According to SOGGA, As4HgIn4Se (R3m) has a unit cell volume (hexagonal axes, Z = 3) of 842.4 Å³.